Calculated properties

- MoErB3 (space group P2_1/m): r²SCAN shear modulus 166 GPa, Young's modulus 395 GPa, Poisson ratio 0.19, density 8.69 g/cm³, hydrostatic bulk modulus 209 GPa, universal anisotropy index 0.20